Computed values

Pt4CoNi in P4/nmm by OFR2 (remark: another spin order may be lower) -> total spin moment 4.15 μB per formula unit
LuTi7V16O32 in I-42m by r2SCAN+U (remark: the magnetic order is undecided) -> total spin moment 0.00 μB per formula unit
Rb₂PbNpO₆ in Fm-3m by r2SCAN -> total spin moment 0.00 μB per formula unit
Co5N8 in F-43m by optB88-vdW (remark: another spin order may be lower) -> total spin moment 1.04 μB per formula unit
HTeOF₅ in P2₁ by r2SCAN+D4 -> total spin moment 0.00 μB per formula unit
Ta2Ni3 in P4/mmm by r2SCAN -> total spin moment 0.00 μB per formula unit
Pb₂TiVO₆ in P4/mmm by r2SCAN (remark: another spin order may be lower) -> total spin moment 1.00 μB per formula unit
SrMnO(BO₃) in Pnma by r2SCAN+U+rVV10 -> total spin moment 0.00 μB per formula unit
Sr3HfFe2O9 in P-3m1 by LDA -> total spin moment 6.62 μB per formula unit
LaRuRhGa₃ in P-6m2 by r2SCAN -> total spin moment 0.00 μB per formula unit
hexagonal Li₂O₂ by r2SCAN+U+rVV10 -> total spin moment 0.00 μB per formula unit
Ba₂Sr₂BeO₅ in Pmc2₁ by r2SCAN -> total spin moment 0.00 μB per formula unit
Chevrel-phase Mo₃Se₄ by r2SCAN+rVV10 -> total spin moment 0.00 μB per formula unit
Sc₂Au₃Ga₅ in Cmc2₁ by r2SCAN -> total spin moment 0.00 μB per formula unit
MgGa₂Se₄ in P2/m by rev-vdW-DF2 -> total spin moment 0.00 μB per formula unit
Si₃As₁₁ in Pm by r2SCAN+rVV10 -> total spin moment 0.00 μB per formula unit